Formula, Symmetry, experimental value, Theory, Remark, Result
Cs2KTlF6, "Fm-3m, #225", -, r2SCAN, -, E_hull 0.0 meV per atom; energy of cohesion 3.64 eV atom⁻¹; calculated density 4.99 g/cm^3; formation energy per atom including spin-orbit coupling -2.675 eV atom⁻¹
SrAu2SnSe4, "I222, #23", -, r2SCAN+rVV10, -, E_hull 54 meV per atom; energy of cohesion 3.72 eV atom⁻¹; calculated density 6.87 g/cm^3; formation energy per atom including spin-orbit coupling -0.724 eV atom⁻¹
Sr2GaRuO6, "Fm-3m, #225", -, r2SCAN, -, E_hull 0.0 meV per atom; energy of cohesion 5.27 eV atom⁻¹; calculated density 6.18 g/cm^3
Cm5Nb2O12, "C2/m, #12", -, r2SCAN, -, E_hull 1 meV per atom; energy of cohesion 6.84 eV atom⁻¹; calculated density 9.69 g/cm^3; net magnetisation 0.00 μB per formula unit; formation energy per atom including spin-orbit coupling -3.355 eV atom⁻¹
PdZrF6, P-31c, -, r2SCAN, -, E_hull 47 meV per atom; energy of cohesion 4.89 eV atom⁻¹; calculated density 4.45 g/cm^3
BaPr2FeS5, I4/mcm, -, r2SCAN, 4f levels left out, E_hull 11 meV per atom; calculated density 4.95 g/cm^3; net magnetic moment excluding 4f moments 0.00 μB per formula unit
AgIn4GaSe8, "P-42m, #111", -, r2SCAN+rVV10, -, E_hull 11 meV per atom; energy of cohesion 3.37 eV atom⁻¹; calculated density 5.44 g/cm^3
RbSr2IO6, P21/c, -, r2SCAN, -, E_hull 0.0 meV per atom; energy of cohesion 4.17 eV atom⁻¹; calculated density 4.94 g/cm^3; formation energy per atom including spin-orbit coupling -1.892 eV atom⁻¹
LiPb2InBr6, R3, -, r2SCAN+rVV10, -, E_hull 72 meV per atom; energy of cohesion 3.00 eV atom⁻¹; calculated density 5.06 g/cm^3; formation energy per atom including spin-orbit coupling -1.005 eV atom⁻¹
RbWCl6, "C2/c, #15", -, r2SCAN+U+rVV10, -, E_hull 0.0 meV per atom; calculated density 3.80 g/cm^3
K2NiF4-type Rb2MgF4, "I4/mmm, #139", -, r2SCAN, -, E_hull 0.0 meV per atom; energy of cohesion 4.33 eV atom⁻¹; calculated density 3.98 g/cm^3
Tl2AuBr5, "C2/m, #12", -, r2SCAN+rVV10, -, E_hull 20 meV per atom; energy of cohesion 2.57 eV atom⁻¹; calculated density 6.71 g/cm^3; formation energy per atom including spin-orbit coupling -0.540 eV atom⁻¹
BaAgScSeS2, "Cmcm, #63", -, r2SCAN, -, E_hull 94 meV per atom; energy of cohesion 4.59 eV atom⁻¹; calculated density 4.99 g/cm^3
BaAu2GeS4, "I222, #23", -, r2SCAN+rVV10, -, E_hull 16 meV per atom; energy of cohesion 4.14 eV atom⁻¹; calculated density 6.17 g/cm^3; formation energy per atom including spin-orbit coupling -0.849 eV atom⁻¹
CuSbOS, "Pbcm, #57", -, r2SCAN, -, E_hull 62 meV per atom; energy of cohesion 3.76 eV atom⁻¹; calculated density 5.60 g/cm^3; formation energy per atom including spin-orbit coupling -0.695 eV atom⁻¹
BaGe2P2, "P4_2mc, #105", "density 4.6 g/cm³ (single crystal, measured density)", r2SCAN, -, E_hull 0.0 meV per atom; energy of cohesion 3.94 eV atom⁻¹; calculated density 4.57 g/cm^3
Sn3O4, Pbam, -, r2SCAN, -, E_hull 118 meV per atom; energy of cohesion 4.50 eV atom⁻¹; calculated density 6.03 g/cm^3; formation energy per atom including spin-orbit coupling -1.473 eV atom⁻¹
ZrOTe, "P4/nmm, #129", -, r2SCAN+rVV10, -, E_hull 21 meV per atom; energy of cohesion 6.19 eV atom⁻¹; calculated density 6.53 g/cm^3; formation energy per atom including spin-orbit coupling -2.404 eV atom⁻¹
Ba(ClO3)2, "Fdd2, #43", -, r2SCAN, -, E_hull 131 meV per atom; energy of cohesion 3.28 eV atom⁻¹; calculated density 3.31 g/cm^3
YTiTaO6, "P2_1/c, #14", -, r2SCAN, -, E_hull 0.0 meV per atom; energy of cohesion 7.24 eV atom⁻¹; calculated density 6.50 g/cm^3; formation energy per atom including spin-orbit coupling -3.486 eV atom⁻¹
Cs2ZnSiS4, Fddd, -, r2SCAN+rVV10, -, E_hull 10 meV per atom; energy of cohesion 3.80 eV atom⁻¹; calculated density 3.44 g/cm^3
CsTlPbF4, "I4mm, #107", -, r2SCAN, -, E_hull 70 meV per atom; energy of cohesion 3.70 eV atom⁻¹; calculated density 6.24 g/cm^3; formation energy per atom including spin-orbit coupling -2.325 eV atom⁻¹
CaTe2O5, "P2_1/c, #14", -, r2SCAN, -, E_hull 0.0 meV per atom; energy of cohesion 4.36 eV atom⁻¹; calculated density 4.56 g/cm^3; formation energy per atom including spin-orbit coupling -1.744 eV atom⁻¹
Cu2TiS3, Cmc21, -, r2SCAN, -, E_hull 48 meV per atom; energy of cohesion 4.43 eV atom⁻¹; calculated density 4.04 g/cm^3
GdBiO3, Cm, -, r2SCAN, -, E_hull 72 meV per atom; energy of cohesion 5.43 eV atom⁻¹; calculated density 7.96 g/cm^3; formation energy per atom including spin-orbit coupling -2.385 eV atom⁻¹
CsKLiCl3, "Cmcm, #63", -, r2SCAN+rVV10, -, E_hull 36 meV per atom; energy of cohesion 3.43 eV atom⁻¹; calculated density 2.57 g/cm^3
BaPd2SnS4, "C2, #5", -, r2SCAN, -, E_hull 105 meV per atom; energy of cohesion 4.07 eV atom⁻¹; calculated density 5.39 g/cm^3; formation energy per atom including spin-orbit coupling -0.905 eV atom⁻¹
EuBe2(BO3)2, "Fddd, #70", -, r2SCAN, -, E_hull 39 meV per atom; energy of cohesion 6.46 eV atom⁻¹; calculated density 4.27 g/cm^3
Sr4CuZnW2O12, "P4/m, #83", -, r2SCAN, -, E_hull 20 meV per atom; energy of cohesion 5.73 eV atom⁻¹; calculated density 6.95 g/cm^3; formation energy per atom including spin-orbit coupling -2.594 eV atom⁻¹
CsZnIn2Cl5, "I4/mcm, #140", -, r2SCAN+rVV10, -, E_hull 9 meV per atom; energy of cohesion 3.07 eV atom⁻¹; calculated density 3.90 g/cm^3
SrO, P63/mmc, "SrO (Fm-3m): cohesive energy 5.2 eV per atom (atomization enthalpy at 298 K, from measured heats, thermochemical cycle); SrO (rock salt, Fm-3m): density 4.99 g/cm³ (300 K, X-ray density)", r2SCAN, -, E_hull 91 meV per atom; energy of cohesion 5.20 eV atom⁻¹; calculated density 5.09 g/cm^3
RbV2SbO8, "Pnma, #62", -, r2SCAN, -, E_hull 0.0 meV per atom; energy of cohesion 5.21 eV atom⁻¹; calculated density 4.00 g/cm^3; formation energy per atom including spin-orbit coupling -2.255 eV atom⁻¹